{"formula": "SnCdSbAs", "sg": "Cc, monoclinic", "case": "hole carriers", "xc": "r2SCAN+SOC", "remark": "The undoped crystal's own electrons and holes change the coefficient by 10 μV/K or more up to 10¹⁹ per cm³ at 300 K, up to 10¹⁹ at 600 K and up to 10²⁰ at 900 K, and the second set's often at heavier doping and lower temperature too. Those values, of which some even have their sign reversed, hang on the gap, and on giving electrons and holes the same relaxation time. r2SCAN usually makes a gap too narrow. HSE06 gives these bands a gap of 0.09 eV", "S at carrier concentration 1e+18 cm⁻³ and T = 600 K [uV/K]": -40, "S at carrier concentration 1e+19 cm⁻³ and T = 600 K [uV/K]": 139, "S at carrier concentration 1e+20 cm⁻³ and T = 600 K [uV/K]": 153, "S at carrier concentration 1e+21 cm⁻³ and T = 600 K [uV/K]": 65}
{"formula": "Hf₂YCsO₆", "sg": "P2/m, monoclinic", "xc": "r2SCAN0", "net magnetic moment μ [μ_B/atom]": 0.00}
{"formula": "Ga₃TlRb₂F₁₂", "sg": "R3̄m, rhombohedral", "xc": "r2SCAN shifted to the HSE06 gap", "ordinary refractive index at 589 nm": 1.52, "n (E ∥ c, λ = 589 nm)": 1.54}
{"formula": "ordered Hf₀.₇₅Ti₀.₂₅Pt", "sg": "Pm, monoclinic", "xc": "r2SCAN", "N(EF) [per eV per atom]": 0.60}